- ZnPd8Fe2 (space group C2/m): r2SCAN meta-GGA (remark: metallic, and in good metals electrons carry most of the heat) bulk over shear modulus 3.19, longitudinal sound speed 4.78 km/s, transverse sound speed 2.25 km/s, mean sound speed 2.53 km/s, Debye temperature 309 K, minimum lattice thermal conductivity 0.87 W/(m K)
- W3Ti (space group P4/mmm): r2SCAN meta-GGA strongest Raman line efficiency 0 ×10⁻⁹ per cm per sr, total Raman efficiency 0 ×10⁻⁹ per cm per sr
- Fm-3m CaS(100) on I4/mmm SrO2(001): r²SCAN+rVV10 with HSE06 band edges valence offset (film less substrate) 0.917 eV, conduction offset (film less substrate) -0.392 eV
- U2CmO6 (space group Cc): r²SCAN+U energy above hull 11 meV/atom, density 11.09 g/cm³, net moment 10 μB per formula unit
- LuBaSi4N7 (space group P6_3mc): r2SCAN meta-GGA quadrupole coupling size (Lu) 204 MHz, highest NQR line (Lu) 43.7 MHz
- francisite-type BiCu3O8Se2I: r²SCAN+rVV10 rms displacement at 298 K (O, a) 0.123 Å, rms displacement at 298 K (O, b) 0.115 Å, rms displacement at 298 K (O, c) 0.108 Å
- ZrSrGe2O7 (space group C2): r2SCAN meta-GGA largest longitudinal e 0.87 C/m², largest longitudinal d 7.1 pC/N, largest shear d 15.0 pC/N, size of hydrostatic d 2.9 pC/N, largest longitudinal g 59.6 mV m/N, largest thickness coupling k2 3.6 %
- GaGeS (space group R-3m): r²SCAN+rVV10 field gradient Vzz (Ga) -7.01 ×10²¹ V/m², field gradient's asymmetry (Ga) 0.00, quadrupole coupling size (Ga) 29.0 MHz, highest NQR line (Ga) 14.5 MHz, field gradient Vzz (Ge) 1.66 ×10²¹ V/m², field gradient's asymmetry (Ge) 0.00
- AgIr2Y3 (space group P4/mmm): r2SCAN meta-GGA unscreened plasma energy of free electrons 4.61 eV, least unscreened plasma energy over polarisations 4.39 eV, lowest plasmon 11.35 eV, plasmonic quality −ε1/ε2 at 633 nm 0.63, sunlight absorbed by an opaque piece 39 %, daylight through a 10 nm film 45 %
- LiCs2AsBr6 (space group Fm-3m): r²SCAN+rVV10 mean Bader basin volume (Cs) 36.9 Å³, mean Bader basin volume (Li) 4.0 Å³, mean Bader basin volume (As) 15.5 Å³, mean Bader basin volume (Br) 36.3 Å³
- PdAgLa2O6 (space group P-1): r2SCAN meta-GGA other spins edge below the valence band top 0.20 eV, other spins edge above the conduction band bottom 1.20 eV
- AcNiSi3 (space group I4mm): r2SCAN meta-GGA electrons per atom (filled shells, Ac 6d) 2.4, band centre from the Fermi level (filled shells, Ac 6d) -4.08 eV, electrons per atom (filled shells, Ac 5f) 0.6, band centre from the Fermi level (filled shells, Ac 5f) -3.54 eV, electrons per atom (filled shells, Ni 3d) 8.8, band centre from the Fermi level (filled shells, Ni 3d) -2.48 eV